Compound  Symmetry  Functional  Result
C14H14ClN3O  P-1  r2SCAN+rVV10 shifted to the HSE06 gap  refractive index at long wavelengths 1.79; electronic permittivity 3.20; refractive index at 589 nm 1.84; birefringence at long wavelengths 0.282; birefringence at 589 nm 0.319; Abbe number 22
Ga2TeS2  Cc  r2SCAN+rVV10 shifted to the HSE06 gap  refractive index at long wavelengths 2.55; electronic permittivity 6.50; refractive index at 589 nm 2.74; birefringence at long wavelengths 0.075; birefringence at 589 nm 0.096; onset of direct absorption at 1 per μm 2.78 eV